Computed values

r²SCAN+rVV10 run on Sr3InO in #12 finished: partial DOS of Sr 4d states at EF per eV and Sr atom = 0.24, partial DOS of In 5s states at EF per eV and In atom = 0.019, partial DOS of In 5p states at EF per eV and In atom = 0.69, partial DOS of O 2p states at EF per eV and O atom = 0.024